Simulation summary

r2SCAN, on the structure from r2SCANh, of the electrons alone, at long wavelengths predicts that SbAsSe3 (space group P21/c, #14) has a refractive index in r2SCAN of 2.774 and a birefringence in r2SCAN of 0.657. r2SCAN, on the structure from r2SCAN, of the electrons alone, at long wavelengths predicts that SnAs4O12 (space group Pbcn, #60) has a refractive index in r2SCAN of 1.768 and a birefringence in r2SCAN of 0.089.